DFT results

Within r2SCAN, OPbS (P213, no. 198) is found to have a unit-cell volume of 216.0 Å³ and a number of atoms in the cell of 12. As2K (C2/m, no. 12) was studied in r2SCAN+rVV10, where its unit-cell volume (Z = 4) equals 340.9 Å³ and its volume per atom equals 28.41 Å³. Within r2SCAN+rVV10, HPSe3Tl (C2/m, no. 12) is found to have a unit-cell volume of 583.7 Å³ and a number of atoms in the cell of 24. Within PBE+D3(BJ), AgP2NbSe6 (C2) is found to have a unit-cell volume (20 atoms) of 461.1 Å³. GeAs (I4mm) was studied in HISS, where its unit-cell volume (Z = 2) equals 79.67 Å³. Cr3Ge2Nb3 (R32, no. 155) was studied in MS-B86bl, where its unit-cell volume (hexagonal axes) equals 345.4 Å³, its number of formula units Z equals 3 and its volume per atom equals 14.39 Å³. Cu16Ga4Gd3Sc (P-43m, no. 215) was studied in PET-OMat-S (machine-learned potential), where its unit-cell volume equals 357.0 Å³ and its number of formula units Z equals 1. Within optB88-vdW, CaSSeSn (Pmm2, no. 25) (remark: doubtful) is found to have a unit-cell volume (Z = 1) of 104.0 Å³. Within SevenNet-l3i5 (machine-learned potential), NiAs-type BiNi (P63/mmc, no. 194) is found to have a unit-cell volume of 79.04 Å³, a number of formula units Z of 2 and a volume per atom of 19.76 Å³. Cu2I5V (Cm, no. 8) was studied in r2SCAN, where its unit-cell volume equals 1536 Å³ and its number of atoms in the cell equals 48. FeAsSe (P21/c) was studied in r2SCAN, where its unit-cell volume (12 atoms) equals 188.3 Å³. Within SevenNet-l3i5 (machine-learned potential), B4CoCrFeMo3 (Pm, no. 6) is found to have a unit-cell volume of 101.2 Å³ and a number of formula units Z of 1. Ba4Mn3O12Ti (Cmmm, no. 65) was studied in PBE+U, where its unit-cell volume (Z = 2) equals 512.0 Å³. Within r2SCAN, Cu2NbO4F (Pnnm) is found to have a unit-cell volume of 398.7 Å³, a number of formula units Z of 4 and a volume per atom of 12.46 Å³. Within rVV10, cadmium dibromide (CdBr2) (R-3m, no. 166) is found to have a unit-cell volume (hexagonal axes, Z = 6) of 530.1 Å³. Within SevenNet-0 (machine-learned potential), CoFeNi6Pt6 (Cm, no. 8) is found to have a unit-cell volume (28 atoms) of 365.9 Å³.